Simulation summary

crystal  space group  method  result
Os-Rh compound OsRh4  C2/m, no. 12  GGA-PBEsol  cell volume V (Z = 2) 135.9 Å³; volume per atom 13.59 Å³
C10H12P2O4  P-1, no. 2  r2SCAN+D3(BJ)-ATM  cell volume V (Z = 1) 295.9 Å³; volume per atom 10.57 Å³
Al8C3Ge3  Cm, no. 8  PET-MAD-S 1.6 (machine-learned potential)  cell volume V 450.8 Å³; number of atoms in the cell 28
AuGaBr4 (gold gallium bromide)  Cmmm, no. 65  PBE+D3(BJ)  cell volume V 334.7 Å³; number of atoms in the cell 12
N10Si3Ti8  R3m, no. 160  r²SCAN  cell volume V (hexagonal axes, 63 atoms) 653.3 Å³
O2Si  I4_1/amd, no. 141  SevenNet-0+D3(BJ) (machine-learned potential)  cell volume V (Z = 4) 102.6 Å³
K2Fe2Zn4O7  P42/mnm  PBE+U  cell volume V 412.2 Å³; number of atoms in the cell 30
GdAu3O6 (gadolinium gold oxide)  P-3, no. 147  HSE  cell volume V 409.5 Å³; number of atoms in the cell 30
epsilon-NTa  P-62m, no. 189  GGA-PBE  cell volume V (6 atoms) 69.45 Å³
BiIn2P  R3m, no. 160  GGA-PBE  cell volume V (hexagonal axes) 398.6 Å³; number of atoms in the cell 12
Na4Tb3PuS8 (sodium terbium plutonium sulfide)  R-3m, no. 166  r²SCAN  cell volume V (hexagonal axes, 48 atoms) 1108 Å³
Cd3S3SeZn  R3m, no. 160  r²SCAN  cell volume V (hexagonal axes) 591.8 Å³; number of atoms in the cell 24
Mg2SeTe  P-6m2, no. 187  GGA-PBEsol  cell volume V (4 atoms) 92.19 Å³
calcite-type BO3V  -  HSE06+D3  cell volume V (hexagonal axes) 263.1 Å³; number of formula units Z 6
Ir2B (iridium boride)  P4_2/mnm, no. 136  HSE  cell volume V 74.04 Å³; number of atoms in the cell 6
MgTa4H6 (magnesium tantalum hydride)  P-1, no. 2  r²SCAN  cell volume V 105.1 Å³; number of atoms in the cell 11; volume per atom 9.550 Å³